Calculated properties

[vdW-DF-cx] C15 ZrFe2: elastic constant C33 = 246 GPa, elastic constant C44 = 86.0 GPa, elastic constant C66 = 86.0 GPa
[DFT-r2SCAN] calcium fluorotitanate (CaTiF6) (C2/m, monoclinic): quadrupole coupling size (Ti) = 0.130 MHz, highest NQR line (Ti) = 0.027 MHz
[r2SCAN+rVV10] LaIrIn2Te (P4/mmm, tetragonal): states at the Fermi level per eV per atom of its element (La 5d) = 0.19, states at the Fermi level per eV per atom of its element (La 4f) = 0.057, states at the Fermi level per eV per atom of its element (Ir 5d) = 0.044, states at the Fermi level per eV per atom of its element (In 5s) = 0.012, states at the Fermi level per eV per atom of its element (In 5p) = 0.24, states at the Fermi level per eV per atom of its element (Te 5s) = 0.008
[DFT-r2SCAN] CuZrF6 (P-1): vibrational free energy (50 K) = 49 meV/atom, vibrational free energy (100 K) = 46 meV/atom, vibrational free energy (200 K) = 31 meV/atom, vibrational free energy (298 K) = 8 meV/atom, vibrational free energy (600 K) = -103 meV/atom, vibrational free energy (1000 K) = -308 meV/atom
[r2SCAN+U shifted to the HSE06 gap] Sr2ScMoO6 (P-1, triclinic): refractive index at long wavelengths = 2.22, electronic permittivity = 4.93, refractive index at 589 nm = 2.31, birefringence at long wavelengths = 0.063, birefringence at 589 nm = 0.067, onset of direct absorption at 1 per μm = 2.79 eV
[DFT-r2SCAN] YScMg14 (P4/mmm, tetragonal): elastic constant (C11) = 64.5 GPa, elastic constant (C12) = 29.0 GPa, elastic constant (C13) = 33.1 GPa, elastic constant (C33) = 54.4 GPa, elastic constant (C44) = 45.8 GPa, elastic constant (C66) = 33.8 GPa
[DFT-r2SCAN] Ag3CuS2 (I41/a, tetragonal): electronic permittivity by r2SCAN = 8.74
[DFT-PBEsol] alpha-PbO2-type tin(IV) oxide (Pbcn, orthorhombic), under biaxial strain of +2.4% in the (001) plane: lowest optical phonon at the zone centre (negative if imaginary) = 134.6 cm⁻¹
[DFT-r2SCAN] KC3O5N4H (P-1, triclinic): electron mass (at 12° from [1−10]) = 7.1 m_e, electron mass (at 9° from [110]) = 21 m_e
[r2SCAN with spin–orbit coupling] AlCrTaO6 (P42nm, tetragonal): orbital moments (spins along c, Cr) = -0.030 μB, orbital moments (spins along c, Ta) = -0.003 μB, orbital moments (spins along a, Cr) = -0.034 μB, orbital moments (spins along a, Ta) = -0.002 μB
[DFT-r2SCAN] CaPdCuGe2 (I-4m2, tetragonal): formation energy = -0.56 eV/atom
[r2SCAN+rVV10] Cs2AgVS4 (Fddd, orthorhombic), for T = 300 K: median speed (heat carriers along the best direction) = 1.3 km/s, median lifetime (heat carriers along the best direction) = 2.8 ps